Computed values

When tetragonal La12AgAl3 (P4/mmm) is calculated with r2SCAN, the width of the hyperbolic region is 0.00 eV and the ⟨ε2^inter⟩ (800–2500 nm) is 48.
When hexagonal Hf3Cu2Zn3 (P-62m) is calculated with r2SCAN, the width of the hyperbolic region is 0.00 eV and the ⟨ε2^inter⟩ (800–2500 nm) is 29.
When monoclinic La2Rh2Ga3 (C2/m) is calculated with r2SCAN, the width of the hyperbolic region is 0.00 eV and the ⟨ε2^inter⟩ (800–2500 nm) is 35.
When orthorhombic HfZr2 (Cmcm) is calculated with r2SCAN, the width of the hyperbolic region is 0.00 eV and the ⟨ε2^inter⟩ (800–2500 nm) is 41.
We ran r2SCAN on orthorhombic RhCu2Zn3 (Cmmm) and found that its width of the hyperbolic region is 0.00 eV and its ⟨ε2^inter⟩ (800–2500 nm) is 39.
When Zn2Ga6Sn (P4/mmm) is calculated with r2SCAN, the width of the hyperbolic region is 0.00 eV and the ⟨ε2^inter⟩ (800–2500 nm) is 86.
When Mg3Pd2In (P4/mmm) is calculated with r2SCAN, the width of the hyperbolic region is 0.00 eV and the ⟨ε2^inter⟩ (800–2500 nm) is 38.
When IrIn3F (Cmmm) is calculated with r2SCAN+rVV10, the width of the hyperbolic region is 0.18 eV and the ⟨ε2^inter⟩ (800–2500 nm) is 2.4.
When tetragonal ScPt2Ga (I4/mmm) is calculated with r2SCAN, the width of the hyperbolic region is 0.00 eV and the ⟨ε2^inter⟩ (800–2500 nm) is 50.
When Rh3Ga4 (R-3m) is calculated with r2SCAN, the width of the hyperbolic region is 0.00 eV and the ⟨ε2^inter⟩ (800–2500 nm) is 23.
We ran r2SCAN on monoclinic La3Mg2Pd4 (C2/m) and found that its width of the hyperbolic region is 0.00 eV and its ⟨ε2^inter⟩ (800–2500 nm) is 41.
When rhombohedral Mg4Ag2Zn (R-3m) is calculated with r2SCAN, the width of the hyperbolic region is 0.00 eV and the ⟨ε2^inter⟩ (800–2500 nm) is 41.
We ran r2SCAN on tetragonal Ca2PdPt4Si3 (P-4m2) and found that its width of the hyperbolic region is 0.00 eV and its ⟨ε2^inter⟩ (800–2500 nm) is 34.
When Sc6CuAu5 (Cmmm) is calculated with r2SCAN, the width of the hyperbolic region is 0.00 eV and the ⟨ε2^inter⟩ (800–2500 nm) is 22.
When trigonal Sc3TiSn2C2 (P3m1) is calculated with r2SCAN, the width of the hyperbolic region is 0.14 eV and the ⟨ε2^inter⟩ (800–2500 nm) is 24.
When orthorhombic TaNbIrPd (Pmmm) is calculated with r2SCAN, the width of the hyperbolic region is 0.00 eV and the ⟨ε2^inter⟩ (800–2500 nm) is 29.